Within r2SCAN, Ti3SnO8 in Immm is found to have an average bond length from Sn to its 6 closest atoms of 2.047 angstrom.